1. NbPt$_2$Al$_5$ (I4/mmm): revTPSS density of states within about 0.2 eV of the Fermi level 0.409 states/eV per atom
2. SrHgPb (P63mc): r²SCAN electrons per atom (filled shells, Hg 5d) 9.9, band centre from the Fermi level (filled shells, Hg 5d) -7.93 eV, electrons per atom (filled shells, Pb 6s) 1.8, band centre from the Fermi level (filled shells, Pb 6s) -9.08 eV, electrons per atom (filled shells, Pb 6p) 3.8, band centre from the Fermi level (filled shells, Pb 6p) -2.22 eV
3. KNaMgBr$_2$Cl$_2$ (Pnma): r²SCAN volume 32.4 Å³/atom
4. C2H8Mn2N2Se2 (Pbca): r²SCAN+rVV10 mean electron effective mass 10.00 m_e
5. Mo2(PO4)3 (P-1): r²SCAN+U elastic constant (C11) 113 GPa, elastic constant (C12) 22.7 GPa, elastic constant (C13) 46.4 GPa, elastic constant (C22) 104 GPa, elastic constant (C23) 48.6 GPa, elastic constant (C33) 72.1 GPa
6. ordered Cu$_2$HgSi$_{0.5}$Ge$_{0.5}$S$_4$ (Pm), uniaxially strained by -1% along [100]: r²SCAN lowest optical phonon at the zone centre (negative if imaginary) 31.72 cm⁻¹
7. LaScPt$_2$ (R$\bar{3}$m): r²SCAN states at Fermi level with spin-orbit coupling 0.53 per eV per atom, cohesive energy with spin-orbit coupling 5.72 eV/atom
8. CaY$_2$Co (P4/mmm): r²SCAN states at the Fermi level 0.51 per eV per atom
9. C$_{26}$H$_{18}$Br$_4$CuN$_4$O$_2$ (P$\bar{1}$): HSE06 sizes of the largest moments within atomic spheres (Cu) 0.61 μB, sizes of the largest moments within atomic spheres (Br) 0.10 μB
10. Ba$_6$GaGe$_2$ (Immm): r²SCAN magnetisation 0.066 T, spin polarisation at Fermi level 2 %
11. α-LiFeO2-type LiInO$_2$, n-type carriers: HSE06+SOC Seebeck coefficient at 300 K (doping 1e+18 per cm³) -341 μV/K, Seebeck coefficient at 300 K (doping 1e+19 per cm³) -158 μV/K, Seebeck coefficient at 300 K (doping 1e+20 per cm³) -44 μV/K
12. NaCuMnSe$_2$ (P3m1): r²SCAN rms displacement at 298 K (Na, c) 0.140 Å, rms displacement at 298 K (Na, perpendicular to c) 0.149 Å, rms displacement at 298 K (Cu, c) 0.180 Å, rms displacement at 298 K (Cu, perpendicular to c) 0.134 Å, rms displacement at 298 K (Mn, c) 0.117 Å, rms displacement at 298 K (Mn, perpendicular to c) 0.123 Å
13. a-Zr$_{30.5}$Al$_{3.4}$O$_{66.1}$: r²SCAN (remark: a learned potential made the glass) static dielectric constant 21.277
14. double perovskite Ca$_2$CrTaO$_6$: r²SCAN+U energy above hull 0.0 meV/atom, density 5.92 g/cm³, formation energy with spin-orbit coupling -3.203 eV/atom
15. ZrPd$_2$ (I4/mmm): r²SCAN permittivity at 633 nm (ε1) 8.3, permittivity at 633 nm (ε2) 9.6
16. C$_5$H$_{18}$CeClO$_{10}$ (P$\bar{1}$): r²SCAN+rVV10 net magnetic moment 0.03 μB/atom
17. TiTa$_3$Mn$_4$ (P4/mmm): r²SCAN interband ε2 (0.5 eV) 20, interband ε2 (0.75 eV) 12, interband ε2 (1 eV) 13, interband ε2 (1.25 eV) 14, interband ε2 (1.5 eV) 22, interband ε2 (2 eV) 32
18. CeNdN$_2$ (R$\bar{3}$m): r²SCAN plasma frequency 2.38 eV, rms Fermi velocity 2.60 ×10⁵ m/s, resistivity times mean free path 26.5 ×10⁻¹⁶ Ω m², lowest plasma frequency 1.89 eV, highest plasma frequency 2.59 eV, resistivity times mean free path along best axis 22.7 ×10⁻¹⁶ Ω m²
19. Sc$_2$S$_3$ (P$\bar{1}$), Sc interstitial ($\mathrm{Sc_{i}}$), growth conditions giving the lowest defect formation energy: r²SCAN with HSE06 band edges (remark: further charges may be stable) formation energy with Fermi level at valence band top (charge +3) -4.65 eV
20. BaIn (Cmcm): r²SCAN+SOC (remark: The undoped crystal's own electrons and holes change the coefficient by 10 μV/K or more up to 10²¹ per cm³ at 300 K, up to 10²¹ at 600 K and up to 10²¹ at 900 K, and the second set's often at heavier doping and lower temperature too. Those values, of which some even have their sign reversed, hang on the overlap, and on giving electrons and holes the same relaxation time. r2SCAN can close a real gap. HSE06 gives these bands no gap) undoped Seebeck coefficient with scattering by density of states (300 K) -8 μV/K, undoped Seebeck coefficient with scattering by density of states (600 K) 7 μV/K, undoped Seebeck coefficient with scattering by density of states (900 K) 12 μV/K
21. SmMn2O5 (Pbam): r²SCAN+U shifted to the HSE06 gap refractive index at long wavelengths 2.26, electronic permittivity 5.09, refractive index at 589 nm 2.35, birefringence at long wavelengths 0.163, birefringence at 589 nm 0.179, Abbe number 16
22. C$_{13}$H$_{18}$BF$_4$NO$_2$ (P2$_1$): r²SCAN+rVV10 electron mass (along a) 1.2 m_e, electron mass (along b) 15 m_e
23. Rb$_3$CuF$_7$ (P4/mbm): r²SCAN magnetisation 0.007 T
24. AgCuIn$_2$Te$_4$ (I$\bar{4}$2m), n-type carriers: HSE06+SOC Seebeck coefficient at 300 K (doping 1e+18 per cm³) -173 μV/K, Seebeck coefficient at 300 K (doping 1e+19 per cm³) -90 μV/K, Seebeck coefficient at 300 K (doping 1e+20 per cm³) -49 μV/K